DFT-r2SCAN predicts that monoclinic B3Ir2Mg4(111) surface (C2/m) has a work function of 3.8 eV.